PBEsol+D3(BJ) run on Sr2MgH6 [P-3m1] finished: conventional cell volume = 102.0 Å³, number of atoms in the cell = 9
HISS+SOC run on hexagonal perovskite barium nickelate finished: conventional cell volume = 129.9 Å³, number of atoms in the cell = 10
r2SCAN+D3(BJ) run on TiHf2Se6 [#148] finished: conventional cell volume (hexagonal axes) = 651.2 Å³, number of atoms in the cell = 27
DFT-PBEsol run on Cu4FeSeS3 [#8] finished: conventional cell volume = 302.5 Å³, number of formula units Z = 2
DFT (r2SCAN) run on Ir2Rh [#164] finished: conventional cell volume (3 atoms) = 42.12 Å³
DFT (r2SCAN) run on Ni2GaBi [P4/nmm] finished: conventional cell volume = 137.7 Å³, number of formula units Z = 2
hybrid DFT (HSE06) run on PtSrO3 [#74] finished: conventional cell volume (Z = 4) = 246.1 Å³
rVV10 run on Ge2SbBiTe5 [#156] finished: conventional cell volume (Z = 2) = 584.0 Å³
EAM (force field) run on Co2Fe3 [#139] finished: conventional cell volume (10 atoms) = 114.3 Å³, volume per atom = 11.43 Å³
SevenNet-0 (machine-learned potential) run on ScAsS2 [#15] (remark: doubtful: it relaxed to a cell whose proportions differ from the given one's by over 8%) finished: conventional cell volume = 341.9 Å³, number of formula units Z = 4, volume per atom = 21.37 Å³
vdW-DF3-opt2 run on Ga3Nd3Ge2O10S3 [#190] finished: conventional cell volume = 644.3 Å³, number of formula units Z = 2
r2SCAN+U run on CoBiBa2O5 [#14] finished: conventional cell volume (36 atoms) = 598.7 Å³, volume per atom = 16.63 Å³
DFT (r2SCAN) run on Ba2Pd4Ga3Si [P-4m2] finished: conventional cell volume (10 atoms) = 209.9 Å³, volume per atom = 20.99 Å³
DFT-PBEsol run on Ir4Cu3Ni [Fmm2] finished: conventional cell volume = 411.0 Å³, number of atoms in the cell = 32, volume per atom = 12.84 Å³
DFT (r2SCAN) run on AlIr2Y2 [#71] finished: conventional cell volume = 201.7 Å³, number of atoms in the cell = 10
r2SCAN+U+rVV10 run on Mn2O5S [#141] finished: conventional cell volume = 390.4 Å³, number of formula units Z = 4
PET-OMat-S (machine-learned potential) run on ZnMgTi2Sc4N2 [#139] finished: conventional cell volume = 331.0 Å³, number of formula units Z = 2
DFT (r2SCAN) run on Ca3Ag8Zn3 [Immm] finished: conventional cell volume = 576.0 Å³, number of atoms in the cell = 28, volume per atom = 20.57 Å³
DFT-PBE run on PbTiO3 [P4mm] (remark: doubtful: it relaxed to a cell whose proportions differ from the given one's by over 8%) finished: conventional cell volume (Z = 1) = 70.48 Å³
DFT (r2SCAN) run on Mg4SeTe3 [P-4m2] finished: conventional cell volume = 253.4 Å³, number of atoms in the cell = 8, volume per atom = 31.67 Å³
DFT-PBE run on IrMo3 [#223] finished: conventional cell volume (8 atoms) = 123.9 Å³
DFT-PBE run on wurtzite aluminum phosphide [#186] finished: conventional cell volume = 83.44 Å³, number of atoms in the cell = 4, volume per atom = 20.86 Å³
DFT (r2SCAN) run on CdO [Pm-3n] finished: conventional cell volume = 240.2 Å³, number of atoms in the cell = 12, volume per atom = 20.02 Å³
DFT-PBEsol run on FeCo2Pd [C2/m] finished: conventional cell volume = 96.12 Å³, number of atoms in the cell = 8, volume per atom = 12.02 Å³